DFT results

Within r2SCAN+rVV10, BiIn3Li (space group Cm) is found to have a volume of 25.7 Å³/atom.

AuCsSe (space group Cmcm) was studied in r2SCAN, of the electrons alone, at long wavelengths, where its refractive index anisotropy (Δn) equals 0.476 and its optical index n equals 2.121.

N2NbTa (space group P-6m2) (1:1 superlattice) was studied in PBEsol, where its volume equals 10.6 Å³/atom.

Within PBE+U, Mn5Nb2O12 (space group R-3) is found to have a magnetic moment of 0.00 Bohr magnetons per atom.

CsWF7 (cesium heptafluorotungstate(VI)) (space group R3) was studied in r2SCAN, where its ε_∞ equals 2.24, its minimum optical phonon frequency at q = 0 equals 42 1/cm and its frequency of the highest optical mode at the Γ point (LO–TO splitting included) equals 700 1/cm.

Within r2SCAN, D022 TaNi3 (space group I4/mmm) is found to have an electronic density of states near the Fermi level (within about 0.2 eV) of 0.364 states/eV per atom and a mean Fermi velocity ⟨v_F⟩ of 4.506 10⁵ m/s.

Zn5(ClO4)(NO3)9 (space group P1) was studied in r2SCAN+rVV10, where its mass density equals 3.19 g cm⁻³, its decomposition energy ΔE_d (compound minus competing phases) equals 44 meV per atom and its E_coh per atom equals 3.64 eV per atom.

Al4CoCuNb (space group P4/mmm) was studied in r2SCAN, where its G equals 95 GPa and its modulus of elasticity equals 234 GPa.